DFT results

compound & space group & case & method & remark & magnetocrystalline anisotropy energy E_MCA (positive favors an easy axis) [meV/atom] & Ku [MJ/m³] \\
\hline
tetragonal Pt6FeCr & #123 & superlattice with a 1 + 1 repeat & PBEsol & doubtful & 0.191 & 2.129 \\